Computed values

## ScCoSi3 in Cmmm, no. 65
r²SCAN results
elastic constant (C11): 250 GPa
elastic constant (C12): 94.8 GPa
elastic constant (C13): 72.0 GPa
elastic constant (C22): 327 GPa
elastic constant (C23): 68.8 GPa
elastic constant (C33): 220 GPa

## Ti5Co3 in P63/mcm, no. 193, neutral cobalt vacancy, 32 atoms per supercell
HSE results
density of states within about 0.4 eV of the Fermi level: 0.736 states/eV per atom

## Al3GaP2As2 in Amm2, +0.8% uniaxial strain along [100]
r²SCAN results
longest distance from P to its first shell of neighbours: 2.398 Å
mean transverse strain: -0.191 %

## Ba4AuGa in P4/mmm, no. 123
r²SCAN+rVV10 results
absorption of a small sphere in water (400 to 700 nm): 38 μm²/μm³
absorption of a small sphere in water (700 to 1350 nm): 8.3 μm²/μm³

## YAuIn5 in P4/mmm, no. 123
PET-OMAD-S (machine-learned potential) results
volume: 23.7 Å³/atom

## MnGeI4 in C2/m, no. 12
r²SCAN+U+rVV10 shifted to the HSE06 gap results
refractive index at long wavelengths: 2.49
electronic permittivity: 6.19
refractive index at 589 nm: 2.69
birefringence at long wavelengths: 0.112
birefringence at 589 nm: 0.163
Abbe number: 9.2

## La3YFe4O12 in Pm, no. 6
r²SCAN+U and HSE06 results
elastic constant (C44): 103 GPa
elastic constant (C55): 78.0 GPa
elastic constant (C66): 91.3 GPa
elastic constant (C15): 5.4 GPa
elastic constant (C25): -1.0 GPa
elastic constant (C35): 1.1 GPa

## Ca2Pt3InSi4 in P-4m2, no. 115
r²SCAN results
absorption of a small sphere in water (400 to 700 nm): 22 μm²/μm³
absorption of a small sphere in water (700 to 1350 nm): 6.9 μm²/μm³